First-principles data

1. As3CS3Y8 (R-3m, no. 166): r²SCAN ΔE_hull 64 meV/atom, energy of cohesion 5.59 eV atom⁻¹, electronic density of states at the Fermi level N(EF) 0.39 per eV per atom, γ_bare 14.0 mJ/(mol K²), D_calc 4.90 g/cm³
2. Ni5Ti3 (P4/mmm, no. 123): r²SCAN ΔE_hull 31 meV/atom, energy of cohesion 5.07 eV atom⁻¹, electronic density of states at the Fermi level N(EF) 0.55 per eV per atom, γ_bare 10.48 mJ/(mol K²), D_calc 7.28 g/cm³
3. NiP3V2 (C2/m, no. 12): r²SCAN ΔE_hull 45 meV/atom, energy of cohesion 4.76 eV atom⁻¹, electronic density of states at the Fermi level N(EF) 0.42 per eV per atom, γ_bare 5.94 mJ/(mol K²), D_calc 5.26 g/cm³
4. GaGeMg2Sr (I4mm, no. 107): r²SCAN ΔE_hull 0.0 meV/atom, energy of cohesion 2.87 eV atom⁻¹, electronic density of states at the Fermi level N(EF) 0.26 per eV per atom, γ_bare 3.00 mJ/(mol K²), D_calc 3.93 g/cm³
5. CuPdY (C2/m, no. 12): r²SCAN ΔE_hull 42 meV/atom, energy of cohesion 4.63 eV atom⁻¹, electronic density of states at the Fermi level N(EF) 0.46 per eV per atom, γ_bare 3.24 mJ/(mol K²), D_calc 7.69 g/cm³
6. AuOSc2Ti (P4/mmm, no. 123): r²SCAN ΔE_hull 63 meV/atom, energy of cohesion 5.43 eV atom⁻¹, electronic density of states at the Fermi level N(EF) 0.33 per eV per atom, γ_bare 3.85 mJ/(mol K²), D_calc 7.45 g/cm³, heat of formation with spin-orbit effects included -1.654 eV atom⁻¹
7. Co3Y2 (Immm, no. 71): r²SCAN ΔE_hull 0.0 meV/atom, energy of cohesion 4.61 eV atom⁻¹, electronic density of states at the Fermi level N(EF) 0.53 per eV per atom, γ_bare 6.20 mJ/(mol K²), D_calc 6.58 g/cm³
8. VInSn4 (P4/mcc): r²SCAN ΔE_hull 114 meV/atom, energy of cohesion 3.29 eV atom⁻¹, electronic density of states at the Fermi level N(EF) 0.43 per eV per atom, γ_bare 6.06 mJ/(mol K²), D_calc 7.29 g/cm³, heat of formation with spin-orbit effects included 0.066 eV atom⁻¹
9. IrNb6Ta (Pm-3, no. 200): r²SCAN ΔE_hull 31 meV/atom, energy of cohesion 6.93 eV atom⁻¹, electronic density of states at the Fermi level N(EF) 1.00 per eV per atom, γ_bare 18.80 mJ/(mol K²), D_calc 10.92 g/cm³, heat of formation with spin-orbit effects included -0.234 eV atom⁻¹
10. AlHfZn2Zr (Amm2, no. 38): r²SCAN ΔE_hull 36 meV/atom, energy of cohesion 4.10 eV atom⁻¹, electronic density of states at the Fermi level N(EF) 0.41 per eV per atom, γ_bare 4.85 mJ/(mol K²), D_calc 8.10 g/cm³, heat of formation with spin-orbit effects included -0.383 eV atom⁻¹
11. Cu2Pd13 (P-1, no. 2): r²SCAN ΔE_hull 10 meV/atom, energy of cohesion 4.10 eV atom⁻¹, electronic density of states at the Fermi level N(EF) 1.21 per eV per atom, γ_bare 42.9 mJ/(mol K²), D_calc 11.49 g/cm³
12. BMgPdRh2 (P4/mmm, no. 123): r²SCAN ΔE_hull 90 meV/atom, energy of cohesion 5.01 eV atom⁻¹, electronic density of states at the Fermi level N(EF) 0.63 per eV per atom, γ_bare 7.45 mJ/(mol K²), D_calc 8.38 g/cm³